DFT results

When Zr2Si/6H-SiC(000-1) is calculated with r²SCAN with HSE06 band edges (remark: this method failed its lab check), the electron barrier is 1.07 eV and the hole barrier is 1.84 eV.

We ran r²SCAN+rVV10 with HSE06 band edges on orthorhombic Ca2Ga2O5(010) contacted by hexagonal Ti2AlC(0001), lattice match 2 (remark: this method failed a lab check: a barrier's change between two metals on one substrate) and found that its electron barrier is 0.317 eV and its hole barrier is 3.69 eV.

We ran r²SCAN with HSE06 band edges on RuGa on 6H-SiC(0001) (remark: this method failed its lab check) and found that its electron barrier is 1.05 eV and its hole barrier is 1.86 eV.

When rhombohedral CaPtF6(01-12) contacted by cubic LaPd3(111) is calculated with r²SCAN+rVV10 with HSE06 band edges (remark: this method failed a lab check: a barrier's change between two metals on one substrate), the electron barrier is 1.06 eV and the hole barrier is 3.59 eV.

We ran r²SCAN+rVV10 with HSE06 band edges on cubic SrO(100) contacted by TiAl3-type NbGa3(112) (remark: this method failed a lab check: a barrier's change between two metals on one substrate) and found that its electron barrier is 0.954 eV and its hole barrier is 3.82 eV.

When a TiN(001)/B-type pentoxide-type Ta2O5(111) stack is calculated with r²SCAN+rVV10 with HSE06 band edges, the electron barrier is 0.77 eV.

When Dy on InAlP2(110) is calculated with r²SCAN with HSE06 band edges (remark: this method failed a lab check: a barrier's change between two contacts on one III–V crystal; this method failed a lab check: a barrier's change between two nitrides or other such compounds on Si or Ge; 4f levels left out), the electron barrier is 0.65 eV and the hole barrier is 1.58 eV.

When HfSi2/Si(100), with P segregation is calculated with r²SCAN with HSE06 band edges (remark: this method failed its lab check), the electron barrier is 0.22 eV and the hole barrier is 0.90 eV.